tantalum molybdenum silicide (TaMo$_{2}$Si$_{6}$) [I4/mmm], (001) slab
functional: r2SCAN
E$_{surf}$: 2.44 J/m2

Bi$_{2}$O(SeO$_{4}$)$_{2}$(011) surface [P$\bar{1}$]
functional: r2SCAN
E$_{surf}$: 0.23 J/m2

niobium manganese cobalt silicide (Nb$_{4}$Mn$_{6}$CoSi) [P$\bar{3}$m1], (0001) slab, non-spin-polarized
functional: PBEsol
E$_{surf}$: 2.98 J/m2

MgAl2SiP4 [I-42m], (211) surface
functional: r2SCAN
E$_{surf}$: 1.12 J/m2

CaMg2Cu4 [I4/mmm], (100) surface, 6.6 Å film
functional: r2SCAN
E$_{surf}$: 1.24 J/m2

KBe$_{2}$B$_{3}$O$_{7}$(001) surface [C2/c], outermost layer O, subsurface Be
functional: r2SCAN
E$_{surf}$: 0.29 J/m2

Nb-W-Mo compound NbWMo$_{4}$ [Cmm2], (100) slab, film thickness 7.9 Å
functional: mBEEF
remark: doubtful: it includes the strain energy of another functional's geometry
E$_{surf}$: 3.32 J/m2

ottemannite tin sesquisulfide(100) surface, outermost layer Sn (out of SnS), subsurface S (out of SnS), S, Sn (out of SnS), S (out of SnS) and SnS
functional: r2SCAN+rVV10
E$_{surf}$: 0.34 J/m2

Fe-Co compound Fe$_{7}$Co [Im$\bar{3}$m], (321) slab
functional: r2SCAN
E$_{surf}$: 2.70 J/m2

K$_{3}$Gd(BO$_{3}$)$_{2}$(011) surface [Pnma]
functional: r2SCAN
E$_{surf}$: 0.58 J/m2

Co-Au compound CoAu$_{8}$ [I4/mmm], (100) slab, film thickness 17.4 Å
functional: PBEsol
remark: not the ground state; doubtful
E$_{surf}$: 1.27 J/m2

CuSiO$_{3}$ (copper metasilicate) [P2/m], (100) slab
functional: r2SCAN+U+rVV10
E$_{surf}$: 0.25 J/m2

LaPS [Pnma], (101) surface
functional: r2SCAN
E$_{surf}$: 0.60 J/m2

calcium lanthanum telluride (CaLa$_{5}$Te$_{6}$) [C2/m], (131) slab, outermost layer CaLa$_{5}$Te$_{6}$, subsurface CaLa$_{5}$Te$_{6}$
functional: r2SCAN+rVV10
E$_{surf}$: 0.57 J/m2

LiCuPo(110) surface [F$\bar{4}$3m]
functional: r2SCAN
E$_{surf}$: 0.45 J/m2

scandium sulfide (Sc$_{6}$S$_{5}$) [C2/m], (110) slab, film thickness 15.5 Å
functional: PET-OMAD-S (machine-learned potential)
E$_{surf}$: 1.12 J/m2